Tl₂NiSbO₅ (P1) / r²SCAN / formation enthalpy: -1.15 eV/atom
moncheite (PtTe₂) / vdW-DF-cx / formation enthalpy: -0.38 eV/atom; vs lab value: formation enthalpy -14 kcal/mol (298 K)
LaOs₂GeSi (I4mm) / r2SCAN+rVV10 / formation enthalpy: -0.61 eV/atom
CaMgF4 (C2/c) / r²SCAN / formation enthalpy: -4.00 eV/atom